Calculated properties

At the HSE06 level, Rb2LiAlF6 (space group R-3m, #166) shows a calculated smallest direct gap of 9.80 eV and a calculated Eg (with SOC) of 9.80 eV. At the HSE06 level, KZnAlAs2 (space group P3m1) shows a calculated smallest direct gap of 1.33 eV.